First-principles data

formula, symmetry, theory, result
SnBiSb2, P4/mmm, r2SCAN+rVV10, energy above the hull (EAH) 42 meV atom⁻¹; cohesive energy of the solid 2.87 eV atom⁻¹; N(E_F) 0.52 per eV per atom; unrenormalized Sommerfeld coefficient γ_0 4.88 mJ/(mol K²); crystallographic density D_x 7.88 g/cm³; formation energy E_f calculated with spin–orbit coupling (SOC) 0.048 eV atom⁻¹
Ba2InSbO, P21/m, r2SCAN+rVV10, heat capacity at constant volume (50 K) 60.0 J/(mol K); heat capacity at constant volume (100 K) 92.0 J/(mol K); heat capacity at constant volume (200 K) 112.5 J/(mol K); heat capacity at constant volume (298 K) 118.5 J/(mol K); heat capacity at constant volume (600 K) 123.0 J/(mol K); heat capacity at constant volume (1000 K) 124.0 J/(mol K)